First-principles data

| Crystal | Space group | Method | Second-order elastic constant C46 [GPa] |
|---|---|---|---|
| Ba6PdSe5 | C2/m | r²SCAN+rVV10 | 10.7 |